First-principles data

formula; space group; system; functional; remark; result; experiment
Hf3SnO8; P2; F on O's site, site 2e at 0.28 0.21 0.82, in the growth that favours it most; r²SCAN with HSE06 band edges; -; "E_f(q = +1, EF = E_VBM) -3.05 eV; E_f(q = -1, EF = E_VBM) 5.64 eV"; -
(110) c-Zr3N4 surface; -; terminated by a half layer of Zr, with ZrN beneath, from the bulk band edges; r2SCAN; -; CBM depth below vacuum 1.93 eV; -
Ag2Al2Te3S; C2; Si on Al's site; HSE06; -; "(−1/+1) transition level above the valence band 1.60 eV; (−1/+1) transition level below the conduction band 0.55 eV"; -
AgAuTe; F-43m; -; r2SCAN; -; "mean atoms-in-molecules (AIM) basin volume for Ag 20.1 Å^3; mean atoms-in-molecules (AIM) basin volume for Au 21.8 Å^3; mean atoms-in-molecules (AIM) basin volume for Te 29.7 Å^3"; -
(110) Sr2GeN2 surface; Cmce; thickness t = 4.8 Å; PBEsol; -; theoretical band gap 0.97 eV; -
Sr2RhPd3As4; P-4m2; -; r2SCAN; -; "Rh 4d PDOS per atom integrated over occupied states 8.5; centre of gravity of the occupied Rh 4d states with respect to the Fermi energy -2.43 eV; Pd 4d PDOS per atom integrated over occupied states 9.3; centre of gravity of the occupied Pd 4d states with respect to the Fermi energy -3.54 eV; As 4s PDOS per atom integrated over occupied states 1.7; centre of gravity of the occupied As 4s states with respect to the Fermi energy -11.44 eV"; -
Ag8Zn4Bi; I4/mmm; -; r2SCAN; -; "plasma energy ħω_p 5.00 eV; Fermi velocity vF (rms) 7.61 ×10⁵ m/s; figure of merit ρ0λ 16.0 ×10⁻¹⁶ Ω m²; plasma frequency along the direction where it is lowest 4.96 eV; largest principal plasma frequency 5.09 eV; resistivity–mean free path product along the best axis 14.9 ×10⁻¹⁶ Ω m²"; -
SnB5O7F3; Cmc21; -; HSE06; -; theoretical band gap 6.27 eV; -
ordered In0.25Al0.75As0.25Sb0.75; Pmm2; using the InAl3PSb3 cell parameters; r2SCAN; -; incompressibility 64 GPa; -
CdIn4As4S; R3m; F replacing S, optimal growth conditions for forming the defect; r²SCAN+rVV10 with HSE06 band edges; -; "E_f(q = +1, EF = E_VBM) 0.58 eV; E_f(q = 0, EF = E_VBM) 1.04 eV; E_f(q = -1, EF = E_VBM) 1.71 eV"; -
SrPtCu2; Pmmn; -; r2SCAN; -; volume 20.0 Å3/atom; -
Na2Ni(AsO4)(CO3); P21/m; -; r²SCAN+U shifted to the HSE06 gap; -; "theoretical excess of the optical onset over the energy gap 0.40 eV; photon energy hν at the 10 per micron onset of direct absorption 1.78 eV; α_direct at λ = 589 nm 17 per μm; photovoltaic efficiency limit of a 0.5 μm film from direct optical transitions 19.9 %"; -
ordered Na0.5Li1.5RhO3; C2/m; -; r2SCAN; -; "Vzz(Na) -0.53 ×10²¹ V/m²; asymmetry parameter of the electric field gradient at Na 0.71; absolute value of eQV_zz/h at the sodium nucleus 1.34 MHz; position of the highest-frequency peak in the sodium NQR spectrum 0.727 MHz; Vzz(Rh) -10.9 ×10²¹ V/m²; asymmetry parameter of the electric field gradient at Rh 0.28"; -
YScIr4; F-43m; -; r2SCAN; metallic, and in good metals electrons carry most of the heat; "κe (Wiedemann–Franz, 300 K) 8.4 W/m·K; bulk modulus divided by modulus of rigidity 2.47; longitudinal wave velocity 4.88 km/s; speed of sound (transverse waves) 2.50 km/s; Debye-averaged speed of sound 2.80 km/s; Debye temperature 323 K; κph,min 0.82 W/m·K"; -
Cs2Rb4ZnFeO5; Cm; -; r²SCAN+U; -; mean atomic spin moment of iron including its induced spin density 4 μB; -
CoPtRuO6; P-31c; at 600 K; r²SCAN+U; "metallic, and in good metals electrons carry most of the heat; the lattice part leaves out scattering by electrons, so may be too high"; "κL along a in a single 100 nm grain 3.9 W/m·K; grain-interior phonon thermal conductivity parallel to b at 100 nm grain size 3.9 W/m·K; intragranular κ_lat along the c axis (grain size 100 nm) 2.5 W/m·K"; -
SrCaSi; Pnma; Ca on Sr's site, in the growth that favours it most; r²SCAN with HSE06 band edges; -; E_f(q = 0, EF = E_VBM) 0.06 eV; -
LaInSe3; P21/m; -; rev-vdW-DF2; -; electron effective mass 0.80 mₑ; -
Hg2Cd2GeS6; Cc; temperature: 300; HSE06; -; "κph at 300 K along the most thermally conductive direction, from the BTE at the HSE06 level 1.05 W/m·K; mean phonon thermal conductivity κph at 300 K for isotopically pure material (Boltzmann transport, HSE06) 0.89 W/m·K; relative contribution of four-phonon processes to the scattering of heat-carrying modes at 300 K, from the Boltzmann transport equation with HSE06 21.0 %; κ-weighted median phonon MFP (HSE06, BTE, 300 K) 72.4 nm; aa component of the lattice thermal conductivity tensor at 300 K (phonon Boltzmann equation, DFT-HSE06) 0.93 W/m·K; HSE06-BTE κl ∥ b at 300 K 0.68 W/m·K"; -
Li2CuRhO4; P2/m; -; r2SCAN; -; spin polarisation at the Fermi level 100 %; -
Fe3Ti(PO4)6; R3; -; r²SCAN+U; -; theoretical full band gap of the gapped spin channel 3.87 eV; -
CdCr2Se4 spinel; -; -; revPBE+D3; D3 may have made this false; total magnetic moment per atom 0.86 μB per atom; saturation moment per atom 0.854 μB (spinel)
RaFeIO6; P312; -; r2SCAN; -; total magnetic moment per atom 0.00 μB per atom; -
CoPdPt; Cmcm; -; r2SCAN; -; "resistivity–mean free path product along the worst axis 16.6 ×10⁻¹⁶ Ω m²; degree of transport spin polarisation 37 %"; -
baddeleyite-type HfO2; -; pair made of Sn replacing Hf and In replacing Hf; r2SCAN; -; lowest energy found at a separation of 4.54 Å relative to the nearest-neighbor pair (charge state -1) 0.06 eV; -
Cs2KScSb2; Ibam; -; r²SCAN+rVV10; -; "hole effective mass along [001] 0.42 mₑ; m*h,a 2.3 mₑ"; -
C2H3N5O2; P212121; -; r²SCAN+rVV10; -; "m*h,a 7.7 mₑ; hole effective mass along [001] 8.2 mₑ; hole effective mass along the b axis 20 mₑ"; -
amorphous Si31Al29B29La11 oxynitride with 48% N; -; -; r²SCAN+rVV10; a learned potential made the glass; "longitudinal acoustic (LA) sound velocity vLA 6.89 km/s; transverse sound velocity 3.81 km/s"; -
YPdGe3; Cmmm; -; r2SCAN; -; "Vzz(Y) 1.28 ×10²¹ V/m²; asymmetry parameter of the electric field gradient at Y 0.02; Vzz(Pd) -5.08 ×10²¹ V/m²; asymmetry parameter of the electric field gradient at Pd 0.21; absolute value of eQV_zz/h at the palladium nucleus 81.0 MHz; position of the highest-frequency peak in the palladium NQR spectrum 24.1 MHz"; -
LaBe3P3; Pnma; -; r2SCAN; -; N(EF) 0.017 per eV per atom; -
cubic GaP(110)/tetragonal CuInS2(110) interface; -; -; r²SCAN+rVV10; this method missed its lab check; CBM of the film relative to the substrate 1.08 eV; -
IrV3O9; C2/c; native O interstitial; r²SCAN with HSE06 band edges; further charges may be stable; "number of unpaired electrons (q = -1) 1; number of unpaired electrons (q = -2) 0.00"; -